According to r2SCAN meta-GGA, the Ti-Ir-Pt compound TiIrPt₂ [P4/mmm, #123] has a colour CIELAB (L*) of 84, a colour CIELAB (a*) of 1, a colour CIELAB (b*) of -3 and a colour CIELAB (C*) of 3.
According to r2SCAN meta-GGA, the Ca-Zn compound CaZn₃ [Pnma, #62] has a field gradient Vzz (Ca) of 1.01 ×10²¹ V/m², a field gradient's asymmetry (Ca) of 0.38, a quadrupole coupling size (Ca) of 0.993 MHz and a highest NQR line (Ca) of 0.210 MHz.
According to r2SCAN meta-GGA, the Nb-V-Mo compound NbV₆Mo₅ [Cmmm, #65] has a resistivity times mean free path along worst axis of 7.80 ×10⁻¹⁶ Ω m².
According to r2SCAN meta-GGA, Cu₃TaTe₃S [R3m, #160] has a powder d of 22.7 pm/V, a largest d with pump and harmonic polarised alike of 32.9 pm/V and a Miller ratio of 0.062 pm/V.